Formula	Symmetry	Case	Method	Remark	Result
ordered Cd₀.₂Hg₀.₈Te	I4̄	-	DFT (PBEsol)	-	lowest optical phonon at the zone centre (negative if imaginary) 25.17 cm⁻¹; mean lattice thermal conductivity at 300 K 1.305 W/(m K); lattice thermal conductivity across the c axis at 300 K 1.304 W/(m K); lattice thermal conductivity along the c axis at 300 K 1.307 W/(m K); mean lattice thermal conductivity at 300 K with a single isotope of each element 1.308 W/(m K)
Sc₄TiVNi₆	C2/m	at 10 gigapascals	r2SCAN meta-GGA	-	lowest optical phonon at the zone centre (negative if imaginary) 47.36 cm⁻¹
Li₃RhO₄	Cmmm	-	SevenNet-l3i5 (machine-learned potential)	not the ground state	lowest optical phonon at the zone centre (negative if imaginary) 161.6 cm⁻¹
Li2TeI6	R-3	-	optB88-vdW	-	lowest optical phonon at the zone centre (negative if imaginary) 47.59 cm⁻¹
BaLaF₅	C2/c	-	PET-MAD-S 1.6 (machine-learned potential)	-	lowest optical phonon at the zone centre (negative if imaginary) 27.29 cm⁻¹
Au₂Ag₂In	C2/m	-	DFT (PBEsol)	-	lowest optical phonon at the zone centre (negative if imaginary) 68.72 cm⁻¹; electron-phonon coupling constant λ 0.310; electrons' mean free path at 300 K 17.18 nm
Ta₃NbCo₄Ge₄	P4̄3m	ε_[110] = +1%, uniaxial	SG4	-	lowest optical phonon at the zone centre (negative if imaginary) 119.0 cm⁻¹
PNS	P3₂	-	r2SCAN+D4	-	lowest optical phonon at the zone centre (negative if imaginary) 88.17 cm⁻¹; mean electronic relative permittivity 5.604; long-wavelength refractive index (mean over directions) 2.367; birefringence (extraordinary less ordinary index) 0.026